## aluminium orthovanadate [P-1], N incorporated on the O sublattice (N(O)), 2i Wyckoff site with reduced coordinates (0.16, 0.37, 0.67)
r2SCAN with HSE06 band edges results
remark: further charges may be stable
charge-state transition level (2+/0) referenced to the VBM: 1.08 eV
charge-state transition level (2+/0) under the CBM: 3.64 eV
charge-state transition level (0/-) referenced to the VBM: 2.31 eV
charge-state transition level (0/-) under the CBM: 2.41 eV

## orthorhombic yttrium tungstate [Pbcn], Nb incorporated on the W sublattice (Nb(W)), 8d: 0.14, 0.11, 0.38
r2SCAN with HSE06 band edges results
charge-state transition level (2+/+) referenced to the VBM: 1.02 eV
charge-state transition level (2+/+) under the CBM: 5.13 eV
charge-state transition level (+/-) referenced to the VBM: 1.61 eV
charge-state transition level (+/-) under the CBM: 4.55 eV

## Sr5Ge2N6 [C2/c], interstitial Ge (Ge(i))
DD-RSH-CAM results
charge-state transition level (4+/2+) referenced to the VBM: 1.37 eV
charge-state transition level (4+/2+) under the CBM: 1.66 eV
charge-state transition level (2+/0) referenced to the VBM: 2.18 eV
charge-state transition level (2+/0) under the CBM: 0.86 eV
charge-state transition level (0/-) referenced to the VBM: 2.26 eV

## chalcopyrite Ga2AsP [I-42d], interstitial H
r2SCAN with HSE06 band edges results
charge-state transition level (+/-) referenced to the VBM: 1.04 eV
charge-state transition level (+/-) under the CBM: 1.02 eV

## ordered In0.75Ga0.25P [P-43m], Mg incorporated on the Ga sublattice (Mg(Ga))
r2SCAN with HSE06 band edges results
charge-state transition level (0/-) referenced to the VBM: 0.05 eV
charge-state transition level (0/-) under the CBM: 1.52 eV

## La4Si2O7Se3 [I41/amd], P on Si's site
DD-RSH-CAM results
charge-state transition level (+/-) referenced to the VBM: 3.20 eV
charge-state transition level (+/-) under the CBM: 0.70 eV

## m-hafnium(IV) oxide, defect pair of Zr incorporated on the Hf sublattice and a F interstitial defect (Zr(Hf)–F(i))
hybrid DFT (HSE06) results
remark: the host may rearrange around Zr_Hf–F_i(0); Zr_Hf–F_i can rearrange into a lower defect
charge-state transition level (0/-) referenced to the VBM: 1.27 eV
charge-state transition level (0/-) under the CBM: 4.42 eV

## monoclinic gallium sesquioxide, C incorporated on the O sublattice (C(O))
DFT (r2SCAN) results
charge-state transition level (4+/0) referenced to the VBM: 1.34 eV
charge-state transition level (0/-) referenced to the VBM: 2.60 eV
charge-state transition level (-/2-) referenced to the VBM: 3.24 eV

## NH4CsF2 [Pnma], Ba incorporated on the Cs sublattice (Ba(Cs))
r2SCAN with HSE06 band edges results
charge-state transition level (+/0) referenced to the VBM: 7.60 eV
charge-state transition level (+/0) under the CBM: 0.12 eV

## ordered ZnTe0.5Se0.5 [P3m1], Te-on-Zn antisite defect (Te(Zn)), Wyckoff site 1b, x = 1/3, y = 2/3, z = 0.47
DD-RSH-CAM results
charge-state transition level (-/2-) referenced to the VBM: 1.37 eV
charge-state transition level (-/2-) under the CBM: 0.59 eV

## A-lanthanum sesquioxide, defect pair of Ge incorporated on the La sublattice and interstitial O (Ge(La)–O(i))
hybrid DFT (HSE06) results
remark: the host may rearrange around Ge_La–O_i(-3); some electrons of Ge_La–O_i(-5) may be the host's own; the host may rearrange around Ge_La–O_i(-5)
charge-state transition level (3-/5-) referenced to the VBM: 4.85 eV
charge-state transition level (3-/5-) under the CBM: 0.46 eV

## amorphous Si3N4, H on N's site, mean over sites
hybrid DFT (HSE06) results
remark: this method failed its lab check in oxides; a learned potential made the glass
charge-state transition level (2+/+) referenced to the VBM: 1.96 eV
charge-state transition level (2+/+) under the CBM: 2.25 eV
charge-state transition level (+/0) referenced to the VBM: 0.91 eV
charge-state transition level (+/0) under the CBM: 3.30 eV
charge-state transition level (2+/0) referenced to the VBM: 1.43 eV
charge-state transition level (2+/0) under the CBM: 2.78 eV

## MgBe2Te3 [Cc], Ni on Mg's site
r2SCAN+rVV10 with HSE06 band edges results
charge-state transition level (0/-) referenced to the VBM: 1.47 eV
charge-state transition level (0/-) under the CBM: 1.29 eV

## Mg2ZnS3 [Cc], S-on-Zn antisite defect (S(Zn))
r2SCAN with HSE06 band edges results
charge-state transition level (2+/+) referenced to the VBM: 0.39 eV
charge-state transition level (2+/+) under the CBM: 3.71 eV
charge-state transition level (+/0) referenced to the VBM: 1.06 eV
charge-state transition level (+/0) under the CBM: 3.04 eV
charge-state transition level (0/-) referenced to the VBM: 2.32 eV
charge-state transition level (0/-) under the CBM: 1.78 eV

## α-molybdenum(IV) telluride, Nb incorporated on the Mo sublattice (Nb(Mo))
r2SCAN+rVV10 with HSE06 band edges results
charge-state transition level (0/-) referenced to the VBM: 0.08 eV
charge-state transition level (0/-) under the CBM: 1.11 eV

## AgCd2AlTe4 [I-42m], H interstitial defect (H(i))
hybrid DFT (HSE06) results
charge-state transition level (+/-) referenced to the VBM: 1.03 eV
charge-state transition level (+/-) under the CBM: 0.80 eV

## columbite magnesium metaniobate, Mg-on-Nb antisite defect (Mg(Nb))
hybrid DFT (HSE06) results
charge-state transition level (0/-) referenced to the VBM: 1.66 eV
charge-state transition level (0/-) under the CBM: 3.65 eV
charge-state transition level (-/2-) referenced to the VBM: 1.83 eV
charge-state transition level (-/2-) under the CBM: 3.48 eV
charge-state transition level (2-/3-) referenced to the VBM: 2.69 eV
charge-state transition level (2-/3-) under the CBM: 2.62 eV

## BaHgSe2 [Pmc21], Hg on Se's site, site 2a at 0 0.23 0.62
hybrid DFT (HSE06) results
charge-state transition level (2+/0) referenced to the VBM: 1.19 eV
charge-state transition level (2+/0) under the CBM: 0.38 eV
charge-state transition level (0/2-) referenced to the VBM: 1.55 eV
charge-state transition level (0/2-) under the CBM: 0.01 eV

## BaRh2Ge4S6 [Pbca], vacancy on the Rh sublattice (V(Rh))
r2SCAN with HSE06 band edges results
charge-state transition level (+/0) referenced to the VBM: 0.88 eV
charge-state transition level (+/0) under the CBM: 1.18 eV
charge-state transition level (0/-) referenced to the VBM: 0.93 eV
charge-state transition level (0/-) under the CBM: 1.13 eV
charge-state transition level (-/2-) referenced to the VBM: 1.45 eV
charge-state transition level (-/2-) under the CBM: 0.61 eV

## 2H-aluminium nitride, defect pair of Ga incorporated on the Al sublattice and Ti incorporated on the Al sublattice (Ga(Al)–Ti(Al))
DFT (r2SCAN) results
charge-state transition level (+/0) referenced to the VBM: 3.27 eV
charge-state transition level (0/-) referenced to the VBM: 4.42 eV

## Rb5LiO2Te [P4/mmm], N on O's site
DD-RSH-CAM results
charge-state transition level (+/0) referenced to the VBM: 2.27 eV
charge-state transition level (+/0) under the CBM: 1.33 eV

## Mg2InSbN4 [Pmn21], vacancy on the N sublattice (V(N)), Wyckoff 4b, (x, y, z) = (0.24, 0.83, 0.12)
r2SCAN with HSE06 band edges results
remark: further charges may be stable
charge-state transition level (+/0) referenced to the VBM: 2.21 eV
charge-state transition level (+/0) under the CBM: 0.03 eV

## SrMgP3O2N5 [P21/c], Mg-on-Sr antisite defect (Mg(Sr))
r2SCAN with HSE06 band edges results
charge-state transition level (0/-) referenced to the VBM: 5.03 eV
charge-state transition level (0/-) under the CBM: 0.59 eV

## Tl2GeSe3 [P-1], Ge-on-Se antisite defect (Ge(Se)), 2i Wyckoff site with reduced coordinates (0.48, 0.6, 0.74)
r2SCAN+rVV10 with HSE06 band edges results
remark: further charges may be stable
charge-state transition level (2+/+) referenced to the VBM: 0.52 eV
charge-state transition level (2+/+) under the CBM: 1.08 eV
charge-state transition level (+/0) referenced to the VBM: 0.71 eV
charge-state transition level (+/0) under the CBM: 0.89 eV
charge-state transition level (0/2-) referenced to the VBM: 1.05 eV
charge-state transition level (0/2-) under the CBM: 0.55 eV